Calculated properties

At the r2SCAN+U level, LiAgMnCl4 (Imma) shows an effective hole mass parallel to a of 2.3 m₀, a m*_h,b of 4.7 m₀ and an effective mass of holes in the c direction of 5.3 m₀.